We ran r2SCAN+rVV10 on As₂PtRb₂ in Cmcm, #63 and found that its volume of the unit cell is 597.8 Å³, its number of atoms in the cell is 20 and its volume per atom is 29.89 Å³.
We ran PBEsol on potassium aluminate in Fd3̄m, #227 and found that its unit cell volume (32 atoms) is 514.1 Å³ and its volume per atom is 16.07 Å³.
When Al₃MnTi₂ in P6₃/mmc, #194 is calculated with r2SCAN, the volume of the conventional unit cell (Z = 2) is 187.1 Å³.
We ran optB86b-vdW on InSnF3 in Pnma and found that its conventional cell volume is 345.2 Å³ and its number of formula units Z is 4.
When Ca₅Ge₃ in I4/mcm, #140 is calculated with r2SCAN, the unit cell volume (Z = 4) is 874.2 Å³ and the volume per atom is 27.32 Å³.
We ran PET-MAD-S 1.6 (machine-learned potential) on ScTlF6 in R-3 and found that its cell volume V (hexagonal axes) is 367.4 Å³ and its number of formula units Z is 3.
When BeSi₂Sr in Cmcm, #63 is calculated with vdW-DF-cx, the unit-cell volume (Z = 4) is 291.2 Å³.
We ran revTPSS on AlB2-type scandium diboride and found that its volume of the unit cell (3 atoms) is 29.83 Å³ and its volume per atom is 9.942 Å³.
When Cu₂Sc in I4/mmm, #139 is calculated with LDA, the volume of the conventional unit cell is 83.47 Å³, the number of atoms in the cell is 6 and the volume per atom is 13.91 Å³.
We ran PBEsol on NiPd3Cu2 in Cmmm and found that its conventional cell volume is 154.6 Å³, its number of atoms in the cell is 12 and its volume per atom is 12.88 Å³.
When IMgScTe₂ in P2/m, #10 is calculated with PET-OMAD-S (machine-learned potential), the cell volume V is 144.2 Å³ and the number of formula units Z is 1.
When lutetium scandate in P2/m, #10 is calculated with PBE, the unit cell volume is 120.3 Å³ and the number of formula units Z is 2.